DFT results

| Formula | Symmetry | Method | Volume expansion upon Li insertion [%] | Average Li intercalation voltage [V] | Energy above the convex hull of competing phases when fully loaded with lithium [meV atom⁻¹] | Mean binding energy of lithium atoms in the host's interstices [eV] |
|---|---|---|---|---|---|---|
| La2MgNiO6 | R-3 | r²SCAN+U | 22.9 | 1.88 | 126 | 1.88 |